Simulation summary

r²SCAN run on Al_Si substitutional impurity at the ZrSi2(010)∥Si(001) interface, 0.42×10¹⁴ per cm² (remark: an idealized interface; this method failed its lab check) finished: Schottky barrier height change for electrons relative to the clean interface = 0.02 eV